Within r²SCAN, CoScTe (F-43m) is found to have a vibrational entropy S_vib at T = 50 K of 5.4 J/(mol K), a vibrational entropy S_vib at T = 100 K of 24.6 J/(mol K), a vibrational entropy S_vib at T = 200 K of 62.1 J/(mol K), a vibrational entropy S_vib at T = 298 K of 88.8 J/(mol K), a vibrational entropy S_vib at T = 600 K of 138.9 J/(mol K) and a vibrational entropy S_vib at T = 1000 K of 176.7 J/(mol K).